DFT results

PET-OMat-S (machine-learned potential) predicts that Au3CsS2 in P-3m1 has a unit-cell volume (6 atoms) of 198.8 Å³.
r²SCAN+rVV10 predicts that AuF6Li in R-3 has a unit-cell volume (hexagonal axes, 24 atoms) of 278.4 Å³.
DFT (PBE) predicts that BNi2Ta4 in Fd-3m has a unit-cell volume (112 atoms) of 1633 Å³ and a volume per atom of 14.58 Å³.
r2SCAN meta-GGA gives Ta3AlC in Cmcm a unit-cell volume of 295.2 Å³ and a number of atoms in the cell of 20.
r2SCAN meta-GGA gives Al4GaInN3P3 in Cm a unit-cell volume of 379.2 Å³ and a number of formula units Z of 2.
DFT (PBEsol) predicts that BaO8Sb2Sn in P-3m1 has a unit-cell volume of 213.5 Å³, a number of atoms in the cell of 12 and a volume per atom of 17.80 Å³.
PET-OMat-S (machine-learned potential) gives Al2As3In4Sb3 in P3m1 a unit-cell volume (Z = 1) of 370.0 Å³.
GFN1-xTB (tight binding) gives Ti3HfCN3 in R3m a unit-cell volume (hexagonal axes) of 231.4 Å³ and a number of formula units Z of 3.